* Sr2Mg3Cd in R-3m: r²SCAN mean Bader charge on strontium atoms 1.20 e, mean Bader charge on magnesium atoms -0.13 e, mean Bader charge on cadmium atoms -2.00 e
* rhombohedral BaTiO3 (11-20) on cubic ZnSe (110): r2SCAN+rVV10 with HSE06 band edges VBO (film relative to the substrate) -2.89 eV, CBO (film relative to the substrate) -1.57 eV
* yttrium zirconium arsenide (Y4ZrAs5) in #87: r²SCAN minimum zirconium–arsenic bond distance d_min 2.79 Å, minimum yttrium–arsenic bond distance d_min 2.86 Å
* AgLa3S7Si in #173, Ag_La center: r2SCAN with HSE06 band edges trap level Et − Ev (2-/-) 1.08 eV, trap depth Ec − Et (2-/-) 1.72 eV
* hafnium zirconium boride (HfZr2B6) in #191, Ti_Zr center, substituted fraction x = 1/12: HSE06 substitutional energy 0.27 eV
* Ti2NbWC4 in P63/mmc: r²SCAN modulus of rigidity 207 GPa, Young's modulus E 506 GPa
* cubic RbCl (100) contacted by tetragonal TiAl (001), lattice match 2: r2SCAN+rVV10 with HSE06 band edges (remark: this method failed a lab check: a barrier's change between two metals on one substrate) electron Schottky barrier 1.12 eV, hole Schottky barrier 5.18 eV
* magnesium nickel oxide (MgNiO3) in #148: r²SCAN bulk modulus B0 187 GPa
* hexagonal BeO (10-10) on tetragonal BAsO4 (100): r2SCAN+rVV10 with HSE06 band edges VBO (film relative to the substrate) 3.81 eV, CBO (film relative to the substrate) 6.66 eV
* ScCuAs2 in I4/mmm: r²SCAN minimum copper–arsenic bond distance d_min 2.49 Å, distance between nearest arsenic atoms 2.65 Å, minimum scandium–arsenic bond distance d_min 2.81 Å
* C11H12Cl2N2S2 in #43: r2SCAN+rVV10 formation energy from the elements -0.13 eV atom⁻¹
* intermetallic Co4In in #87: r²SCAN unscreened free-carrier plasma energy ħω_p 6.54 eV, smallest eigenvalue of the unscreened plasma frequency tensor 6.45 eV, lowest plasmon energy 13.52 eV, negative of the ratio of the real to the imaginary part of the permittivity at 633 nm 0.39, total solar absorptance of an opaque surface 33 %, luminous transmittance T_lum for a 10 nm thin film 27 %
* As5Ga13O32 in #2: HSE06 computed lowest direct bandgap 3.40 eV, computed Eg^SOC 3.40 eV
* C24H12Cl4O8S8 in #12: r2SCAN+rVV10 shifted to the HSE06 gap computed E_onset − Eg 0.07 eV, ideal solar conversion efficiency of a 0.5 micron thick PV cell without phonon-assisted absorption 21.1 %
* HfRe2S3Se2Te in #8, -2.4% equibiaxial strain in (001), other strain components zero: r2SCAN+rVV10 (remark: doubtful) CBM effective mass 1.30 m₀
* β-(AlxGa1−x)2O3 (x = 0.25)/β-(AlxIn1−x)2O3 (x = 0.75), coherently strained to (001)-oriented β-Ga2O3: a dielectric-dependent hybrid + spin-orbit coupling (remark: this method failed a lab check: barrier for holes) VBO (first layer relative to the second layer) 0.323 eV